r2SCAN+rVV10 run on Y6CS2 in C2/m finished: field gradient Vzz (S) = 1.36 ×10²¹ V/m², field gradient's asymmetry (S) = 0.00, quadrupole coupling size (S) = 2.29 MHz, highest NQR line (S) = 1.14 MHz
r2SCAN run on Y₂(CN₂)₃ in R-3c, no. 167 finished: nearest neighbours (C–N) = 1.22 Å, nearest neighbours (Y–N) = 2.34 Å
OFR2 run on scheelite-type YVO4 in I41/a, -2.4% biaxial strain in the (100) plane (remark: doubtful) finished: hole mass (harmonic mean over directions) = 2.052 m_e
PBEsol run on CsKBi₂O₅ in P1, no. 1 finished: elastic Debye temperature = 153.1 K
r2SCAN run on ZrTiVN₄ in Cmc2₁, no. 36 finished: lattice constant a = 2.949 Å, lattice constant b = 9.636 Å, lattice constant c = 9.921 Å, density = 5.796 g/cm³, mean distance to the nearest neighbour = 1.982 Å
HSE06 run on BiIn₂Se₄ in I4/m, no. 87 finished: calculated least direct gap = 1.73 eV, calculated band gap with spin-orbit coupling = 1.26 eV
r2SCAN+rVV10 run on Pnma Cr3C(011) on I4/mmm Ba4As2O(001) finished: shortest distance across = 2.49 Å, interface dipole = 2.67 eV
PBEsol run on ordered Rb₁.₅K₀.₅Te in P-4m2, no. 115 finished: mean electron mass = 0.29 m_e
r2SCAN run on Sc₃MgCu₈ in P3m1, no. 156 finished: absorption of a small sphere in water (400 to 700 nm) = 20 μm²/μm³, absorption of a small sphere in water (700 to 1350 nm) = 4.7 μm²/μm³
r2SCAN+rVV10 run on C10H7BF2 in P21/c finished: electrons per atom (filled shells, C 2p) = 2.9, band centre from the valence band top (filled shells, C 2p) = -4.78 eV, electrons per atom (filled shells, H 1s) = 0.7, band centre from the valence band top (filled shells, H 1s) = -5.96 eV, electrons per atom (filled shells, B 2p) = 1.1, band centre from the valence band top (filled shells, B 2p) = -6.83 eV
r2SCAN run on (001) CuAl₃P₂Se₂ surface in P-4m2, no. 115 (remark: may be polar) finished: surface energy = 1.22 J/m2
r2SCAN+rVV10 with HSE06 band edges run on Mo₀.₇₅W₀.₂₅Se₂/MoSe₂ vdW heterojunction finished: electron barrier from the lower sheet into the upper = 0.0836 eV
r2SCAN+rVV10 run on MgGa2TeSe3 in P1 finished: elastic constant (C11) = 54.4 GPa, elastic constant (C12) = 24.8 GPa, elastic constant (C13) = 33.2 GPa, elastic constant (C22) = 54.8 GPa, elastic constant (C23) = 32.7 GPa, elastic constant (C33) = 54.1 GPa
r2SCAN run on Hf3TaN4 in Pm-3m finished: density = 14.15 g/cm³, energy above competing phases = 130 meV/atom, cohesive energy = 7.42 eV/atom, states at Fermi level = 0.33 per eV per atom
r2SCAN run on D019 MoRh₃ finished: nearest neighbours (Mo–Rh) = 2.68 Å
r2SCAN+rVV10 run on tetragonal K₂HgO₂(001) with a cubic PtSn₂(111) overlayer finished: shortest distance across = 2.29 Å, interface dipole = 2.89 eV